| formula | symmetry | case | method | remark | result |
|---|---|---|---|---|---|
| TaWSe$_{2}$Te$_{2}$ | P3m1, #156 | - | r2SCAN+rVV10 | - | lowest optical phonon at the zone centre (negative if imaginary) 20.16 cm⁻¹ |
| MgZnSSe | R3m, #160 | +1.5% biaxial strain in the (10-10) plane | GGA-PBEsol | - | lowest optical phonon at the zone centre (negative if imaginary) 38.29 cm⁻¹; mean electronic relative permittivity 5.585; long-wavelength refractive index (mean over directions) 2.363 |
| HfNbAs | P4/nmm, #129 | - | PET-OMAD-S (machine-learned potential) | - | lowest optical phonon at the zone centre (negative if imaginary) 74.67 cm⁻¹ |
| Nb$_{2}$H | C222, #21 | - | vdW-DF-cx | - | lowest optical phonon at the zone centre (negative if imaginary) 158.2 cm⁻¹ |
| Fe$_{2}$Ga$_{2}$S$_{5}$ | P-3m1, #164 | +1.2% uniaxial strain along [11-20] | rVV10 | not the ground state | lowest optical phonon at the zone centre (negative if imaginary) 34.81 cm⁻¹ |
| Co$_{3}$CuAl$_{3}$ | R3m, #160 | - | SevenNet-0 (machine-learned potential) | - | lowest optical phonon at the zone centre (negative if imaginary) 57.92 cm⁻¹ |
| Pb$_{5}$Se$_{4}$Te | C2/m, #12 | -0.75% uniaxial strain along [001] | GFN1-xTB (tight binding) | - | lowest optical phonon at the zone centre (negative if imaginary) -52.44 cm⁻¹ |
| In$_{3}$Al$_{2}$P$_{5}$ | I-4m2, #119 | -2% biaxial strain in the (001) plane | GGA-PBEsol | - | lowest optical phonon at the zone centre (negative if imaginary) 53.51 cm⁻¹ |
| GeAsSe | Pnna, #52 | +1.5% uniaxial strain along [010] | r2SCAN+D3(BJ) | - | lowest optical phonon at the zone centre (negative if imaginary) 23.63 cm⁻¹ |
| NaO3 | P21 | -1% uniaxial strain along [001] | PET-OMat-S (machine-learned potential) | - | lowest optical phonon at the zone centre (negative if imaginary) 86.72 cm⁻¹ |
| TaTiSi | I4/mmm, #139 | - | PET-MAD-S 1.6 (machine-learned potential) | - | lowest optical phonon at the zone centre (negative if imaginary) 94.82 cm⁻¹ |
| InScGe$_{2}$O$_{7}$ | C2, #5 | on the lattice of YScGe2O7 | r2SCAN meta-GGA | - | lowest optical phonon at the zone centre (negative if imaginary) 84.01 cm⁻¹; mean electronic relative permittivity 3.634; long-wavelength refractive index (mean over directions) 1.906 |
| beryllium selenide (BeSe) | P4$_{2}$/mnm, #136 | -1% uniaxial strain along [001] | PET-MAD-S 1.6 (machine-learned potential) | - | lowest optical phonon at the zone centre (negative if imaginary) 45.06 cm⁻¹; mean lattice thermal conductivity at 300 K 39.73 W/(m K); lattice thermal conductivity across the c axis at 300 K 32.56 W/(m K); lattice thermal conductivity along the c axis at 300 K 54.08 W/(m K); mean lattice thermal conductivity at 300 K with a single isotope of each element 52.86 W/(m K) |
| methane (CH$_{4}$) | I-43m, #217 | at 1.5 GPa | r2SCAN+D3(BJ) | - | lowest optical phonon at the zone centre (negative if imaginary) 255.3 cm⁻¹ |
| TaRhNiMn | I-4m2, #119 | - | r2SCAN meta-GGA | not the ground state | lowest optical phonon at the zone centre (negative if imaginary) 140.3 cm⁻¹ |
| CdCu$_{2}$SiS$_{4}$ | Pmn2$_{1}$, #31 | - | SevenNet-l3i5 (machine-learned potential) | - | lowest optical phonon at the zone centre (negative if imaginary) 49.13 cm⁻¹ |
| tetragonal Y4FeRuNi2 | I4/mmm, #139 | -0.75% (110) biaxial strain | r2SCAN meta-GGA | - | lowest optical phonon at the zone centre (negative if imaginary) 87.23 cm⁻¹ |
| TiNbNi | I4mm, #107 | - | SevenNet-0 (machine-learned potential) | - | lowest optical phonon at the zone centre (negative if imaginary) 107.9 cm⁻¹ |
| BaPtTeO$_{6}$ | P312, #149 | - | PET-OMat-S (machine-learned potential) | - | lowest optical phonon at the zone centre (negative if imaginary) 86.68 cm⁻¹ |
| NaLiV2S4 | P-3m1 | - | GGA-PBEsol | - | lowest optical phonon at the zone centre (negative if imaginary) 67.62 cm⁻¹ |
| KAgC2 | P4/mmm | - | r2SCAN meta-GGA | - | lowest optical phonon at the zone centre (negative if imaginary) 64.02 cm⁻¹; mean electronic relative permittivity 3.302; long-wavelength refractive index (mean over directions) 1.817; birefringence (extraordinary less ordinary index) 0.474 |
| HfMoS$_{3}$Te | P3m1, #156 | +0.8% biaxial strain in the (0001) plane | r2SCAN+rVV10 | - | lowest optical phonon at the zone centre (negative if imaginary) 23.33 cm⁻¹ |
| HfNbZn$_{2}$ | Fm-3m, #225 | - | GGA-PBEsol | - | lowest optical phonon at the zone centre (negative if imaginary) 143.6 cm⁻¹ |
| YNbO4 | C2/m | - | GGA-PBEsol | - | lowest optical phonon at the zone centre (negative if imaginary) -29.48 cm⁻¹; mean electronic relative permittivity 4.314; long-wavelength refractive index (mean over directions) 2.077 |